Calculated properties

Be2B2O5 (Pna2_1, orthorhombic) / r2SCAN / ρ: 3.10 g/cc / decomposition energy (negative if stable): 15 meV per atom / cohesive energy E_c: 6.55 eV atom⁻¹
TiCaBaSe4 (P2_1/m, monoclinic) / r2SCAN / ρ: 4.342 g/cc / average nearest-neighbor distance ⟨d_NN⟩: 2.579 angstrom / a-axis lattice constant: 6.980 angstrom / unit-cell parameter b: 7.065 angstrom / unit-cell parameter c: 8.809 angstrom / cell angle beta (conventional cell): 107.6 deg
amorphous Co89Y11 / r2SCAN (remark: a learned potential made the glass) / mass density: 8.036 g/cc / formation energy E_f: 0.055 eV atom⁻¹
ScPmSiO5 (P2_1/c, monoclinic) / r²SCAN+rVV10 / ρ: 5.11 g/cc / decomposition energy (negative if stable): 21 meV per atom
Si23Ge11Te66 glass / r²SCAN+rVV10 (remark: a learned potential made the glass) / mass density: 4.65 g/cc
GaFe9Sc2 (P4/mmm, tetragonal) / PBEsol / ρ: 7.259 g/cc / average nearest-neighbor distance ⟨d_NN⟩: 2.546 angstrom / a-axis lattice constant: 3.622 angstrom / unit-cell parameter c: 11.55 angstrom / mean bond length between the Fe site and its 12 nearest neighbours: 2.617 angstrom
Pt7Ni9 (R-3m, rhombohedral) / r2SCAN / ρ: 15.01 g/cc / decomposition energy (negative if stable): 49 meV per atom / cohesive energy E_c: 5.18 eV atom⁻¹ / density of states at the Fermi level: 0.67 per eV per atom
WCuF8 (P6_3/mmc, hexagonal) / r²SCAN+rVV10 / ρ: 4.63 g/cc / decomposition energy (negative if stable): 253 meV per atom / cohesive energy E_c: 4.30 eV atom⁻¹
La2Sr2O5 (Cmcm, orthorhombic) / r2SCAN / ρ: 5.62 g/cc / decomposition energy (negative if stable): 57 meV per atom / cohesive energy E_c: 6.16 eV atom⁻¹
Hf0.9Al0.1O1.567N0.255 glass / r²SCAN+rVV10 (remark: a learned potential made the glass) / mass density: 9.14 g/cc
GaC (P-1, triclinic) / r²SCAN+rVV10 / ρ: 4.87 g/cc / decomposition energy (negative if stable): 32 meV per atom / cohesive energy E_c: 5.34 eV atom⁻¹ / density of states at the Fermi level: 0.10 per eV per atom
In2Zr3C2 (R-3m, rhombohedral) / r2SCAN / ρ: 6.99 g/cc / decomposition energy (negative if stable): 45 meV per atom / cohesive energy E_c: 6.04 eV atom⁻¹ / density of states at the Fermi level: 0.55 per eV per atom
61.3Al2O3–38.7TiO2 glass (mol%) / r²SCAN+rVV10 (remark: a learned potential made the glass) / mass density: 3.39 g/cc
Ga3Ni4Sc13 (P4_2/nmc, tetragonal) / r2SCAN / ρ: 4.37 g/cc / decomposition energy (negative if stable): 69 meV per atom / cohesive energy E_c: 4.37 eV atom⁻¹ / density of states at the Fermi level: 0.56 per eV per atom
HfCO4 (I41/amd) / r²SCAN+rVV10 / ρ: 7.69 g/cc / decomposition energy (negative if stable): 90 meV per atom / cohesive energy E_c: 6.83 eV atom⁻¹
Sn2BaP2 (R-3m, rhombohedral) / r²SCAN+rVV10 / ρ: 5.30 g/cc / decomposition energy (negative if stable): 6 meV per atom / cohesive energy E_c: 3.86 eV atom⁻¹
Ti2AsTe2 (R-3m, rhombohedral) / r²SCAN+rVV10 / ρ: 6.14 g/cc / decomposition energy (negative if stable): -4 meV per atom / cohesive energy E_c: 4.52 eV atom⁻¹ / density of states at the Fermi level: 0.45 per eV per atom
BiInO3 (Pnma) / r2SCAN / ρ: 8.99 g/cc / decomposition energy (negative if stable): 36 meV per atom / cohesive energy E_c: 4.17 eV atom⁻¹
SnIn6Ag2 (C2/m, monoclinic) / r2SCAN / ρ: 7.34 g/cc
46.2SiO2–18.3La2O3–35.5ZrO2 glass (mol%) / r²SCAN+rVV10 (remark: a learned potential made the glass) / mass density: 4.629 g/cc / Young modulus: 84.723 GPa / mean coordination of the cations: 5.613 / average bond distance: 2.147 angstrom / formation energy E_f: -3.435 eV atom⁻¹
MoW2Ta3N4 (Amm2, orthorhombic) / r2SCAN / ρ: 15.18 g/cc / decomposition energy (negative if stable): 127 meV per atom / cohesive energy E_c: 7.26 eV atom⁻¹ / density of states at the Fermi level: 0.27 per eV per atom
Ge26Te40Se34 glass / r²SCAN+rVV10 (remark: a learned potential made the glass) / mass density: 4.84 g/cc
66.7SnO2–20.7Al2O3–12.7In2O3 glass (mol%) / r²SCAN+rVV10 (remark: a learned potential made the glass) / mass density: 5.856 g/cc / Young modulus: 136.431 GPa / mean coordination of the cations: 5.523 / average bond distance: 2.022 angstrom / formation energy E_f: -2.169 eV atom⁻¹
amorphous Sb18Ga8Te74 / r²SCAN+rVV10 (remark: a learned potential made the glass) / mass density: 5.748 g/cc / Young modulus: 21.262 GPa / mean coordination number: 2.653 / average bond distance: 2.829 angstrom / formation energy E_f: -0.022 eV atom⁻¹
WTi2O6 (P2_1/c, monoclinic) / r²SCAN+U / ρ: 6.37 g/cc / decomposition energy (negative if stable): 14 meV per atom
Sn2ZnIrSr (P4/nmm, tetragonal) / r2SCAN / ρ: 8.28 g/cc
TiCu16Y7O32 (P1, triclinic) / r²SCAN+U / ρ: 6.11 g/cc / decomposition energy (negative if stable): 28 meV per atom
TaWMo2Ru2Pt2 (Cmmm) / r2SCAN / ρ: 15.80 g/cc / average nearest-neighbor distance ⟨d_NN⟩: 2.757 angstrom / mean nearest-neighbour (NN) distance of tungsten for a coordination number of 12: 2.764 angstrom / mean nearest-neighbour (NN) distance of tantalum for a coordination number of 12: 2.785 angstrom
Ga4AlN4P (Cm, monoclinic) / r2SCAN / ρ: 5.168 g/cc / average nearest-neighbor distance ⟨d_NN⟩: 1.975 angstrom / a-axis lattice constant: 17.25 angstrom / unit-cell parameter b: 3.291 angstrom / unit-cell parameter c: 4.612 angstrom / cell angle beta (conventional cell): 105.4 deg
Na2PbI4 (Imma), Imma order with 62% unlike pairs / HSE06 / ρ: 4.635 g/cc / average nearest-neighbor distance ⟨d_NN⟩: 3.187 angstrom / a-axis lattice constant: 9.228 angstrom / unit-cell parameter b: 12.72 angstrom / unit-cell parameter c: 9.292 angstrom
CoVScB6 (P2/m, monoclinic) / r2SCAN / ρ: 4.89 g/cc / decomposition energy (negative if stable): 10 meV per atom / cohesive energy E_c: 6.31 eV atom⁻¹ / density of states at the Fermi level: 0.32 per eV per atom
69SiO2–14.9Na2O–16.1TiO2 glass (mol%) / r²SCAN+rVV10 (remark: a learned potential made the glass) / mass density: 2.518 g/cc / Young modulus: 56.932 GPa / mean coordination of the cations: 4.509 / average bond distance: 1.926 angstrom / formation energy E_f: -2.896 eV atom⁻¹